Computed values

CaLaBiO in P4/nmm, tetragonal
functional: r2SCAN+rVV10
⟨V_Bader⟩(Ca): 15.4 Å^3
⟨V_Bader⟩(La): 20.4 Å^3
⟨V_Bader⟩(Bi): 52.5 Å^3
⟨V_Bader⟩(O): 13.4 Å^3

Sc5P4Se in I4/m, tetragonal
functional: r2SCAN
Vzz at the P nucleus: -0.72 ×10²¹ V/m²
quadrupole asymmetry parameter for phosphorus: 0.09
Vzz at the Se nucleus: -1.80 ×10²¹ V/m²
quadrupole asymmetry parameter for selenium: 0.00